First-principles data

HSE06 + SOC gives positive charge carriers (holes) in Bi2OS2 (space group Cmc2_1) a Seebeck coefficient α for a doping density of 1e+18/cm³ at 600 K of 584 μV K⁻¹, a Seebeck coefficient α for a doping density of 1e+19/cm³ at 600 K of 387 μV K⁻¹, a Seebeck coefficient α for a doping density of 1e+20/cm³ at 600 K of 199 μV K⁻¹ and a Seebeck coefficient α for a doping density of 1e+21/cm³ at 600 K of 69 μV K⁻¹. r²SCAN gives AuGa2Mg2 (space group C2/m) an interband imaginary permittivity ε″ at 0.5 eV of 97, an interband imaginary permittivity ε″ at 0.75 eV of 53, an interband imaginary permittivity ε″ at 1 eV of 34, an interband imaginary permittivity ε″ at 1.25 eV of 28, an interband imaginary permittivity ε″ at 1.5 eV of 22 and an interband imaginary permittivity ε″ at 2 eV of 29. r²SCAN predicts that HoScO2Se (space group P21/m) has a me* (DOS) of 1.3 m_0, a CB effective density of states at room temperature of 3.8e+19 cm^-3, a gap to the next-higher conduction band of 0.00 eV, an effective hole mass of 0.76 m_0, a hole DOS mass mdh of 2.0 m_0 and a valence-band effective DOS at room temperature of 7e+19 cm^-3. r²SCAN gives BaO13S4 (space group C2/c) a Pugh's ductility index (B/G) of 1.74, a longitudinal sound velocity vL of 3.58 km/s, a transverse sound velocity of 2.04 km/s, an average sound velocity of 2.27 km/s, a Debye temp. of 277 K and an amorphous limit of the lattice thermal conductivity of 0.71 W/m-K. r2SCAN+rVV10 gives CrPSSe3 (space group C2/m) (remark: without LO-TO splitting) a highest phonon wavenumber at q = 0 (without LO–TO splitting) of 501 1/cm. r²SCAN predicts that Ti2NbFe9 (space group R-3m) has a Ti magnetic moment of -1.06 μB and a Nb magnetic moment of -0.71 μB. HSE06 + SOC predicts that positive charge carriers (holes) in ordered Sn0.5Ge0.5Te (space group R3m) has a highest power factor normalised by the relaxation time at room temperature of 3.7 ×10¹⁰ W/(m K² s), a highest power factor normalised by the relaxation time at 600 K of 12 ×10¹⁰ W/(m K² s) and a highest power factor normalised by the relaxation time at 900 K of 20 ×10¹⁰ W/(m K² s). r2SCAN+U+rVV10 predicts that Br5MnRb2 (space group I4mm) has a per-atom electron population of the occupied Rb(4p) states of 6.0, a centre of gravity of the occupied Rb 4p states with respect to the top of the valence band of -9.85 eV, a per-atom electron population of the occupied Mn(3d) states of 5.2, a centre of gravity of the occupied Mn 3d states with respect to the top of the valence band of -3.81 eV, a per-atom electron population of the occupied Br(4p) states of 5.5 and a centre of gravity of the occupied Br 4p states with respect to the top of the valence band of -1.88 eV. HSE06 predicts that ZrCo2P2 (space group P-3m1) has a bulk modulus of 199 GPa. PBEsol+DMFT gives the (110) surface plane of AlFe2Mo (space group Fm-3m) (4.1 Å thick film) (remark: not the ground state) a largest lasting magnetic moment of any d shell in the paramagnetic regime of 0.577 μB, a largest instantaneous d-shell moment m_inst of 1.889 μB and a quasiparticle mass enhancement of 1.640. r²SCAN gives O24P6Ta3Te (space group R3) a theoretical minimum direct energy gap of 0.22 eV and a theoretical Eg (with SOC) of 0.17 eV. r2SCAN+rVV10 predicts that PdRh3Se8 (space group C2/m) has a per-atom electron population of the occupied Pd(4d) states of 8.7, a barycentre of the filled part of the Pd 4d band referenced to the Fermi energy of -3.72 eV, a per-atom electron population of the occupied Rh(4d) states of 7.9, a barycentre of the filled part of the Rh 4d band referenced to the Fermi energy of -2.55 eV, a per-atom electron population of the occupied Se(4p) states of 4.2 and a barycentre of the filled part of the Se 4p band referenced to the Fermi energy of -3.27 eV. r2SCAN+DMFT at 600 K with a fixed double counting, paramagnetic predicts that Co2Ga5Li2Rh2 (space group R-3m) has a DMFT bandgap Eg in the PM phase of 0.0 eV, a DMFT mass enhancement of 1.28, a γ per formula unit (DMFT) of 14.8 mJ/(mol K²), a largest equal-time local moment along one axis in DMFT of 1.40 μB and a largest long-lived local moment along one axis in paramagnetic DMFT of 0.20 μB. anisotropic Eliashberg theory in r2SCAN predicts that AlTi7 (space group P-6m2) (spin-orbit: if heavy) has an anisotropic Migdal–Eliashberg critical temperature Tc (r²SCAN, SOC-corrected where applicable) of 2.7 K. OFR2 gives HgInGa4Se8 (space group P-42m) (-1% biaxial strain in the (001) plane) (remark: doubtful: the average over energy may be far from the value at the Fermi level itself, and can even change the other way) a N(E) within ~0.4 eV of EF of 0.244 states/eV per atom. r2SCAN+U, at the ground state's structure gives Al4BGaLa6O24Sc4 (space group I-4c2) an estimated depth of the Ce³⁺ 5d level below the conduction band edge of 0.36 eV. r²SCAN gives AgAuSn8 (space group C222) (ε_biax = +2% in the (100) plane) (remark: without LO-TO splitting) a highest phonon wavenumber at q = 0 (without LO–TO splitting) of 128 1/cm. r2SCAN+rVV10 gives PuSbSe4Tl2 (space group P2/m) a net spin moment of 0.0 μ_B/atom. r2SCAN+U gives Cl8LiNa4V (space group Cmmm) an electron mass parallel to the a-axis of 17 m_0 and a c-axis electron effective mass of 34 m_0. revPBE+D3 predicts that rutile magnesium difluoride (space group P4_2/mnm) has a highest Γ-point phonon frequency including LO-TO splitting of 599 1/cm. r2SCAN+rVV10 predicts that CePo2Rb (space group P6_3/mmc) has a cohesive energy (E_coh) of 3.92 eV atom⁻¹, a volumetric mass density of 6.36 g/cc and an E_form (SOC) of -1.306 eV atom⁻¹. r²SCAN gives MgPd6Pt (space group P4/mmm) a principal component of the electric field gradient at the magnesium site of -0.28 ×10²¹ V/m², a magnesium electric field gradient (EFG) asymmetry parameter of 0.00, a magnitude of CQ(Mg) of 1.36 MHz and a highest pure quadrupole resonance frequency of magnesium of 0.407 MHz. r2SCAN with HSE06 band edges gives C on O's site in Li4SeO5 (space group C2/c) (site 8f at 0.09 0.18 0.93) (remark: further charges may be stable) a zero-phonon line for hole capture in charge state 0 of 2.72 eV, a lattice relaxation energy for hole capture by the 0 charge state of 1.32 eV, a mean phonon energy of the q → q + 1 hole-capture transition with q = 0 of 95 meV, a lower bound to the Huang-Rhys S factor for hole capture at a centre in charge state 0 of 13.9, a ΔEb (classical, nonradiative hole capture, q = 0) of 0.37 eV and an Eem (radiative h⁺ capture, initial charge 0) of 1.40 eV. r2SCAN+rVV10 gives ordered Cs0.5K0.5CuI2 (space group I222) a magnitude of CQ(K) of 1.68 MHz, a highest pure quadrupole resonance frequency of potassium of 0.870 MHz, a principal component of the electric field gradient at the copper site of -6.60 ×10²¹ V/m², a copper electric field gradient (EFG) asymmetry parameter of 0.05, a magnitude of CQ(Cu) of 35.1 MHz and a highest pure quadrupole resonance frequency of copper of 17.6 MHz. HSE06 predicts that Ba2Ca2O11P2Se (space group P2_1/c) has a theoretical minimum direct energy gap of 6.30 eV. r2SCAN+rVV10 gives a film of P6_3/mmc BaNiO3(10-10) on R-3m Ba3P2O8(0001) a work of separation per unit area of 0.819 J m⁻², a shortest distance across the interface of 2.89 Å and an interface dipole potential step ΔV of 0.104 eV. r²SCAN predicts that caesium chlorochromate (space group Pnma) has a principal component of the electric field gradient at the cesium site of -1.60 ×10²¹ V/m², a cesium electric field gradient (EFG) asymmetry parameter of 0.80, a magnitude of CQ(Cs) of 0.132 MHz, a highest pure quadrupole resonance frequency of cesium of 0.026 MHz, a principal component of the electric field gradient at the chromium site of 6.52 ×10²¹ V/m² and a chromium electric field gradient (EFG) asymmetry parameter of 0.04. r²SCAN gives AgMnPSr (space group P4/nmm) a N(EF) of 0.36 per eV per atom. r²SCAN gives NiRh3Sc2 (space group R-3m) (remark: metallic, and in good metals electrons carry most of the heat) a Pugh's ductility index (B/G) of 2.43, a longitudinal sound velocity vL of 5.85 km/s, a transverse sound velocity of 3.01 km/s, an average sound velocity of 3.37 km/s, a Debye temp. of 403 K and an amorphous limit of the lattice thermal conductivity of 1.1 W/m-K. HISS+SOC gives AlBa2Ca (space group P4/mmm) a N(E) within ~0.2 eV of EF of 0.605 states/eV per atom and a mean Fermi speed of 3.945 10⁵ m/s. r2SCAN+rVV10 gives a film of Pnnm CuSe2(010) on F-43m InP(110) (remark: this method failed a lab check: work of separation) a work of separation per unit area of 0.523 J m⁻². r2SCAN+rVV10 predicts that a film of Pm-3m ScPt3(100) on Fm-3m LiF(100), fit 2 has a shortest distance across the interface of 2.22 Å and an interface dipole potential step ΔV of 2.11 eV.